First-principles data

compound	symmetry	theory	result
CoMoO4Cl	P4/nmm	r²SCAN+U+rVV10 shifted to the HSE06 gap	refractive index in the long-wavelength limit 2.11; high-frequency dielectric constant 4.46; refractive index at 589 nm 2.26; zero-frequency electronic birefringence Δn(0) 0.118; Δn(589 nm) 0.157; νd 8.3
Ga₂Pd₃Y	P6₃/mmc, hexagonal	DFT (r2SCAN)	partial DOS of Y 4d states at EF per eV and Y atom 0.56; partial DOS of Pd 4d states at EF per eV and Pd atom 0.24; partial DOS of Ga 4s states at EF per eV and Ga atom 0.065; partial DOS of Ga 4p states at EF per eV and Ga atom 0.36